DFT results

trigonal CaSiTeO$_6$ (space group P$\bar{3}$1c, no. 163); DFT (r2SCAN); effective mass of electrons 0.62 m_0